* TiRhPd₂ (P4/mmm): r²SCAN modulus of elasticity in shear 98.8 GPa, modulus of elasticity 257 GPa, ν 0.30, crystal density 10.4 g/cm^3, B 215 GPa, universal anisotropy factor AU 0.41